Mn-Fe-Co compound MnFeCo<sub>6</sub> [Amm2], (100) face, outermost layer FeCo<sub>3</sub>, subsurface MnCo<sub>3</sub> and, on the other side, outermost layer MnCo<sub>3</sub>, subsurface FeCo<sub>3</sub> / r2SCAN / average surface formation energy: 2.44 J/m² / tensile surface stress averaged over both faces and all in-plane directions: 2.0 N/m
Ca5Ga3 [I4/mcm], (101) surface, ending in half a plane of Ca over Ga, Ca, Ga, Ca and Ca and, on the other side, ending in half a plane of Ca over Ga, Ca and Ca / r2SCAN / average surface formation energy: 0.79 J/m² / tensile surface stress averaged over both faces and all in-plane directions: -0.1 N/m
Ba2TmCu3O7 [Pmmm], (011) surface, ending in half a plane of Ba over Cu and, on the other side, ending in half a plane of Ba over O / r2SCAN / average surface formation energy: 1.14 J/m² / tensile surface stress averaged over both faces and all in-plane directions: 1.8 N/m
Sr6GaN5 [P63/mcm], (10-11) surface, ending in GaN over Sr and, on the other side, ending in Sr over N, Sr and SrN / r2SCAN / average surface formation energy: 0.94 J/m² / occupied surface-state energy referenced to the valence band top: 0.19 eV / tensile surface stress averaged over both faces and all in-plane directions: 0.0 N/m
Mn(SeO3)2 [P21/c], (001) surface, ending in O over Mn and, on the other side, ending in O over Se / r2SCAN+U / average surface formation energy: 0.84 J/m² / occupied surface-state energy referenced to the valence band top: 0.97 eV / tensile surface stress averaged over both faces and all in-plane directions: 0.3 N/m
(110)-oriented SnCdCu<sub>2</sub>Te<sub>3</sub>S surface [Cm], outermost layer half a layer of Cd, subsurface Te / r2SCAN+rVV10 / average surface formation energy: 0.52 J/m² / tensile surface stress averaged over both faces and all in-plane directions: 0.3 N/m
zirconium zinc nitride Zr<sub>3</sub>Zn<sub>3</sub>N [Fd-3m], (111) face, outermost layer 3 Zr, subsurface ZnN<sub>3</sub> and, on the other side, outermost layer 3 Zn, subsurface 3 Zr / r2SCAN / average surface formation energy: 1.80 J/m² / tensile surface stress averaged over both faces and all in-plane directions: 2.6 N/m
Zr-Pd-Bi compound Zr<sub>6</sub>PdBi<sub>2</sub> [P-62m], (11-20) face, outermost layer Zr, subsurface 2 Zr and, on the other side, outermost layer 2 Zr, subsurface PdBi<sub>2</sub> / r2SCAN / average surface formation energy: 1.46 J/m² / tensile surface stress averaged over both faces and all in-plane directions: 0.5 N/m